Crystal  Symmetry  Case  Functional  Remark  Result
Ca8Bi3Sb3  C2  at 300 K  r2SCAN+rVV10  metallic, and in good metals electrons carry most of the heat; the lattice part leaves out scattering by electrons, so may be too high  lattice thermal conductivity 1.0 W/(m·K); isotopically pure κ_ph 1.0 W/(m·K); κ_ph with boundary scattering for 100 nm grains 0.80 W/(m·K); lattice thermal diffusivity (D_lat) 0.77 mm²/s; isochoric heat capacity Cv 1.31 MJ/(m³ K); heat-capacity-weighted mean anharmonic linewidth relative to frequency (%) 2.7
orthorhombic barium dihydride  -  at 300 K  r2SCAN  -  lattice thermal conductivity 5.5 W/(m·K); isotopically pure κ_ph 5.5 W/(m·K); κ_ph with boundary scattering for 100 nm grains 3.9 W/(m·K); lattice thermal diffusivity (D_lat) 4.0 mm²/s; isochoric heat capacity Cv 1.37 MJ/(m³ K); heat-capacity-weighted mean anharmonic linewidth relative to frequency (%) 4.7
Sr6TeSe5  C2/m  at 600 K  r2SCAN+rVV10  -  lattice thermal conductivity along the a axis 3.6 W/(m·K); phonon thermal conductivity along b 3.3 W/(m·K); c-axis lattice thermal conductivity 3.6 W/(m·K)
NaMnSi2O6 clinopyroxene  -  at 600 K  r2SCAN+U  -  lattice thermal conductivity along the a axis 3.6 W/(m·K); phonon thermal conductivity along b 3.8 W/(m·K); c-axis lattice thermal conductivity 5.2 W/(m·K)
CuPt-ordered Ga0.5Al0.5As  -  at 600 K  r2SCAN  -  lattice thermal conductivity along the a axis 20 W/(m·K); phonon thermal conductivity along b 20 W/(m·K); c-axis lattice thermal conductivity 17 W/(m·K)
Er3CrS6  Pnnm  at 600 K  r2SCAN  -  lattice thermal conductivity along the a axis 0.78 W/(m·K); phonon thermal conductivity along b 0.95 W/(m·K); c-axis lattice thermal conductivity 2.5 W/(m·K)
Ca2MgSb2  Cmc21  at 300 K  r2SCAN+rVV10  -  lattice thermal conductivity 1.9 W/(m·K); isotopically pure κ_ph 1.9 W/(m·K); κ_ph with boundary scattering for 100 nm grains 1.3 W/(m·K); lattice thermal diffusivity (D_lat) 1.4 mm²/s; isochoric heat capacity Cv 1.33 MJ/(m³ K); heat-capacity-weighted mean anharmonic linewidth relative to frequency (%) 2.4
BaCuF4  Cmc21  at 300 K  r2SCAN  -  lattice thermal conductivity 1.3 W/(m·K); isotopically pure κ_ph 1.3 W/(m·K); κ_ph with boundary scattering for 100 nm grains 1.1 W/(m·K); lattice thermal diffusivity (D_lat) 0.49 mm²/s; isochoric heat capacity Cv 2.57 MJ/(m³ K); heat-capacity-weighted mean anharmonic linewidth relative to frequency (%) 7.4
trimagnesium dinitride  P63/mmc  at 600 K  r2SCAN  -  lattice thermal conductivity 5.7 W/(m·K); isotopically pure κ_ph 5.7 W/(m·K); κ_ph with boundary scattering for 100 nm grains 4.8 W/(m·K); lattice thermal diffusivity (D_lat) 1.9 mm²/s; isochoric heat capacity Cv 3.05 MJ/(m³ K); heat-capacity-weighted mean anharmonic linewidth relative to frequency (%) 5.5
Na3Mn2SbO6  C2/m  at 300 K  r2SCAN+U  -  lattice thermal conductivity 5.5 W/(m·K); isotopically pure κ_ph 5.5 W/(m·K); κ_ph with boundary scattering for 100 nm grains 3.8 W/(m·K); lattice thermal diffusivity (D_lat) 1.9 mm²/s; isochoric heat capacity Cv 2.90 MJ/(m³ K); heat-capacity-weighted mean anharmonic linewidth relative to frequency (%) 2.6
lead tetraborate  Pmn21  at 300 K  r2SCAN  -  lattice thermal conductivity along the a axis 6.9 W/(m·K); phonon thermal conductivity along b 10 W/(m·K); c-axis lattice thermal conductivity 10 W/(m·K)
B19 TiAu  Pmma  at 300 K  r2SCAN  metallic, and in good metals electrons carry most of the heat; the lattice part leaves out scattering by electrons, so may be too high  lattice thermal conductivity 5.5 W/(m·K); isotopically pure κ_ph 5.6 W/(m·K); κ_ph with boundary scattering for 100 nm grains 3.8 W/(m·K); lattice thermal diffusivity (D_lat) 2.4 mm²/s; isochoric heat capacity Cv 2.35 MJ/(m³ K); heat-capacity-weighted mean anharmonic linewidth relative to frequency (%) 1.5